Simulation summary

Compound & Space group & Method & Result \\
\hline
MnWF5 & I-4 & r2SCAN+U & ρ 5.20 g/cc \\
Fe$_3$Ni & P4/mmm, no. 123 & r2SCAN & ρ 8.10 g/cc; energy relative to the most stable decomposition products 42 meV per atom; cohesive energy 4.69 eV/atom; DOS at the Fermi level 0.64 per eV per atom \\
Ge2SeI2 & Cm & r2SCAN+rVV10 & ρ 5.32 g/cc; cohesive energy 2.98 eV/atom \\
Mg2RhPdSb2 & P-4m2 & r2SCAN & ρ 6.81 g/cc; energy relative to the most stable decomposition products 14 meV per atom; cohesive energy 3.63 eV/atom; DOS at the Fermi level 0.49 per eV per atom \\
Cs3NaTe & Cmc21 & PBE & ρ 2.68 g/cc; energy relative to the most stable decomposition products 87 meV per atom; cohesive energy 1.67 eV/atom \\
Th$_3$GeO$_4$ & P$\bar{3}$m1, no. 164 & r2SCAN & ρ 9.60 g/cc; energy relative to the most stable decomposition products 308 meV per atom; cohesive energy 7.20 eV/atom; DOS at the Fermi level 0.03 per eV per atom \\
AlZrTe & P-3m1 & r2SCAN+rVV10 & ρ 5.50 g/cc; energy relative to the most stable decomposition products 204 meV per atom; cohesive energy 4.71 eV/atom; DOS at the Fermi level 0.49 per eV per atom \\
ZrTi$_2$Be$_2$B$_2$ & Cmmm, no. 65 & r2SCAN & ρ 4.56 g/cc; energy relative to the most stable decomposition products 7 meV per atom; cohesive energy 5.60 eV/atom; DOS at the Fermi level 0.33 per eV per atom \\